Computed values

We ran r²SCAN on the terbium palladium arsenide TbPdAs₂ [P4/nmm, no. 129] and found that its mass density is 8.79 g/cm^3 and its density of states at the Fermi level is 0.745 per eV per atom. We ran r²SCAN on intermetallic Sr₂PdPt₃Sn₄ [P4̄m2, no. 115] and found that its interband imaginary permittivity ε″ at 3 eV is 5.6 and its interband imaginary permittivity ε″ at 5 eV is 6.7. When the barium lead arsenide BaPb₂As₂ [R3̄m, no. 166] is calculated with rev-vdW-DF2, the net magnetic moment μ is 0.0 μB/atom. We ran r²SCAN on the strontium nickel zinc germanide SrNiZnGe₂ [I4̄m2, no. 119] and found that its average volume per atom is 19 Å³/atom.